Simulation summary

CrGeS3 in R-3
functional: r²SCAN+rVV10 shifted to the HSE06 gap
refractive index at long wavelengths: 2.81
electronic permittivity: 7.92
refractive index at 589 nm: 3.12
birefringence at long wavelengths: 0.361
birefringence at 589 nm: 0.474
onset of direct absorption at 1 per μm: 2.51 eV

La1 Np1 O8 Y2 in P2/m
functional: r²SCAN shifted to the HSE06 gap
refractive index at long wavelengths: 2.42
electronic permittivity: 5.85
refractive index at 589 nm: 2.77
birefringence at long wavelengths: 0.165
birefringence at 589 nm: 0.349
onset of direct absorption at 1 per μm: 1.97 eV

Pb1 S1 in P63/mmc
functional: r²SCAN+rVV10 shifted to the HSE06 gap
refractive index at long wavelengths: 2.98
electronic permittivity: 8.87
refractive index at 589 nm: 3.68
birefringence at long wavelengths: 0.485
birefringence at 589 nm: 1.200
onset of direct absorption at 1 per μm: 1.94 eV
lab value: Pb1 S1 (Fm-3m): refractive index 3.91; Pb1 S1 (phase not stated): electronic permittivity 17.2 (optical frequency)

Ba1 Ge1 Mn1 S4 in Fdd2
functional: r²SCAN+rVV10 shifted to the HSE06 gap
refractive index at long wavelengths: 2.19
electronic permittivity: 4.77
refractive index at 589 nm: 2.27
birefringence at long wavelengths: 0.112
birefringence at 589 nm: 0.134
Abbe number: 18